{"compound": "hexagonal C₂GePTi₄", "space_group": "P6̄m2", "method": "r²SCAN", "formation energy [eV per atom]": -1.01}
{"compound": "polydymite (Ni₃S₄)", "system": "(111) slab, terminated by half a plane of Ni over S", "method": "r²SCAN", "work function [eV]": 5.65}
{"compound": "triclinic KLi₄NbO₅", "space_group": "P1̄", "system": "barium at the potassium position, at the chemical potential limit most favorable to the defect", "method": "r2SCAN with HSE06 band edges", "formation energy with Fermi level in mid gap [eV]": -0.57}
{"compound": "monoclinic HfNi₂P₄Pd₂Zr₂", "space_group": "Pm", "method": "r²SCAN", "nearest neighbours (Ni–P) [Å]": 2.28, "nearest neighbours (Pd–P) [Å]": 2.40, "nearest neighbours (Zr–P) [Å]": 2.53, "nearest neighbours (Hf–P) [Å]": 2.62}
{"compound": "monoclinic CuO₈W₂Y", "space_group": "P2/c", "method": "r²SCAN", "mean phonon frequency (Y) [cm-1]": 170, "mean phonon frequency (Cu) [cm-1]": 113, "mean phonon frequency (W) [cm-1]": 192, "mean phonon frequency (O) [cm-1]": 459}
{"compound": "Cs2Hg3Pb2S8", "space_group": "P-1", "method": "HSE12s", "computed band gap [eV]": 2.07}
{"compound": "orthorhombic Al₂As₂CsO₇Rb", "space_group": "Imm2", "method": "HSE06", "computed band gap [eV]": 4.92}
{"compound": "orthorhombic AgBHg₂S₄", "space_group": "Pmn2₁", "method": "r²SCAN", "mean Bader charge (Ag) [e]": 0.44, "mean Bader charge (Hg) [e]": 0.60, "mean Bader charge (B) [e]": 1.63, "mean Bader charge (S) [e]": -0.82}
{"compound": "monoclinic Ge₂O₆Zr", "space_group": "C2/c", "method": "r²SCAN", "highest phonon frequency [cm-1]": 990, "highest longitudinal phonon frequency at gamma [cm-1]": 990, "mean phonon frequency [cm-1]": 406, "Debye temperature of the mean phonon frequency [K]": 779, "widest phonon gap [cm-1]": 79, "zero point energy [meV/atom]": 75.5}
{"compound": "orthorhombic FNbO₇SbTa", "space_group": "Amm2", "method": "r²SCAN", "computed band gap [eV]": 2.08}
{"compound": "monoclinic Cr₃RbS₅", "space_group": "C2/m", "method": "r²SCAN", "remark": "without LO-TO splitting", "highest zone-center phonon frequency [cm⁻¹]": 376}
{"compound": "tetragonal CPdRuY₂", "space_group": "P4/mmm", "method": "HSE06", "computed band gap [eV]": 0.00}